Computed values

* monoclinic C₁₀H₈Cl₂N₂OPb (C2): r²SCAN+rVV10 distance to the convex hull 278 meV per atom, cohesion energy 4.93 eV per atom, calculated density 2.55 g cm⁻³, spin-orbit-corrected formation energy per atom -0.170 eV per atom
* monoclinic Fe1 Nb1 Rb1 Se3 (P2₁/m): r²SCAN distance to the convex hull 40 meV per atom, cohesion energy 4.23 eV per atom, calculated density 5.28 g cm⁻³
* BaSrMgBi2 (Cmc21): r²SCAN+rVV10 distance to the convex hull 0.0 meV per atom, cohesion energy 3.24 eV per atom, calculated density 6.00 g cm⁻³, spin-orbit-corrected formation energy per atom -1.001 eV per atom
* MnAlF5 (Immm): r²SCAN+U distance to the convex hull 14 meV per atom, calculated density 3.44 g cm⁻³; vs measured: MnAlF5 (Ama2): density = 3.52 g/cm³ (pycnometry)
* monoclinic F1 Ho3 O10 Si3 (P2₁/c): r²SCAN (remark: 4f levels left out) distance to the convex hull 0.0 meV per atom, calculated density 6.08 g cm⁻³
* monoclinic Cl4 Cr1 Na2 (P2₁/c): r²SCAN+U distance to the convex hull 4 meV per atom, calculated density 2.52 g cm⁻³
* orthorhombic Na1 Pa1 Sc1 Se4 (Imma): r²SCAN+rVV10 distance to the convex hull 74 meV per atom, cohesion energy 4.97 eV per atom, calculated density 5.13 g cm⁻³, spin-orbit-corrected formation energy per atom -1.681 eV per atom
* monoclinic Ge1 Hg1 I4 (C2/m): r²SCAN+rVV10 distance to the convex hull 26 meV per atom, cohesion energy 2.06 eV per atom, calculated density 6.04 g cm⁻³, spin-orbit-corrected formation energy per atom -0.282 eV per atom
* rhombohedral Li1 Pm1 Se2 (R-3m): r²SCAN (remark: 4f levels left out) distance to the convex hull 0.0 meV per atom, calculated density 5.23 g cm⁻³
* monoclinic C₃H₁₀I₃NO₃Pb (C2): r²SCAN+rVV10 distance to the convex hull 78 meV per atom, cohesion energy 3.83 eV per atom, calculated density 3.62 g cm⁻³, spin-orbit-corrected formation energy per atom -0.613 eV per atom
* C6H4O2NCl (P-1): r²SCAN+rVV10 distance to the convex hull 268 meV per atom, cohesion energy 5.15 eV per atom, calculated density 1.76 g cm⁻³
* tetragonal Ca2 O6 Ta1 Y1 (I4/m): r²SCAN distance to the convex hull 89 meV per atom, cohesion energy 6.71 eV per atom, calculated density 5.53 g cm⁻³, spin-orbit-corrected formation energy per atom -3.385 eV per atom
* triclinic C₆H₁₁O₅N (P1): r²SCAN+rVV10 distance to the convex hull 180 meV per atom, cohesion energy 4.51 eV per atom, calculated density 1.63 g cm⁻³
* hexagonal Ca5 O13 V3 (P6₃/m): r²SCAN distance to the convex hull 9 meV per atom, cohesion energy 5.94 eV per atom, calculated density 3.21 g cm⁻³
* monoclinic Ce1 O8 Pa1 V2 (C2): r²SCAN+U distance to the convex hull 69 meV per atom, calculated density 7.01 g cm⁻³
* cubic F7 Li4 Rh1 (F-43m): r²SCAN distance to the convex hull 36 meV per atom, cohesion energy 4.19 eV per atom, calculated density 3.04 g cm⁻³
* monoclinic Cr1 F8 In2 (C2/m): r²SCAN+U distance to the convex hull 61 meV per atom, calculated density 4.90 g cm⁻³
* monoclinic calcium chromate(V) (C2): r²SCAN+U distance to the convex hull 52 meV per atom, calculated density 3.61 g cm⁻³
* monoclinic Ce2 Cl6 Rb1 (C2/c): r²SCAN+U distance to the convex hull 0.0 meV per atom, calculated density 3.08 g cm⁻³
* monoclinic F5 K1 Np1 (C2/c): r²SCAN+U distance to the convex hull 115 meV per atom, calculated density 3.93 g cm⁻³
* triclinic C₁₂H₂₄Cl₄CuN₆O₈S₂ (P-1): r²SCAN+rVV10 distance to the convex hull 207 meV per atom, cohesion energy 4.27 eV per atom, calculated density 1.90 g cm⁻³
* La3BiO7 (Cmcm): r²SCAN distance to the convex hull 10 meV per atom, cohesion energy 6.01 eV per atom, calculated density 7.09 g cm⁻³, spin-orbit-corrected formation energy per atom -2.877 eV per atom
* monoclinic K₂Cu₅(OH)₄Cl₈·2H₂O (Pc): r²SCAN+U distance to the convex hull 1 meV per atom, calculated density 2.92 g cm⁻³
* monoclinic Ag3 Cl7 Pd1 (Cm): r²SCAN+rVV10 distance to the convex hull 60 meV per atom, cohesion energy 2.71 eV per atom, calculated density 4.25 g cm⁻³